layered LiCrO2 (uniaxial strain ε = +1.6% along [0001]) was studied in DFT-PBEsol (remark: not the ground state), where its mean transverse strain equals -0.208 %.
chalcopyrite CdGeAs2 (space group I-42d, tetragonal) (uniaxial strain ε = +3% along [110]) was studied in DFT-r2SCAN, where its mean transverse strain equals -0.909 %.
Within HSE06+D3, TiZr3S4Se4 (space group P3m1) (+0.5% uniaxial strain along [1-100]) is found to have a mean transverse strain of -0.091 %.
trigonal Mg3Cu2Zn2P4 (space group P-3m1, trigonal) (uniaxial strain ε = -0.8% along [11-20]) was studied in DFT-r2SCAN, where its mean transverse strain equals 0.255 %.